DFT results

ordered Hg0.5Zn0.5Te in Pna21, orthorhombic was studied in r2SCAN+rVV10, where its excess energy of the non-polar reference phase over the polar crystal equals 192 meV atom⁻¹.